With DFT (r2SCAN), we obtain for MnFe3 (space group P63/mmc) (remark: metallic, and in good metals electrons carry most of the heat) a bulk over shear modulus of 2.73, a longitudinal sound speed of 5.22 km/s, a transverse sound speed of 2.59 km/s, a mean sound speed of 2.90 km/s, a Debye temperature of 378 K and a minimum lattice thermal conductivity of 1.1 W/(m K).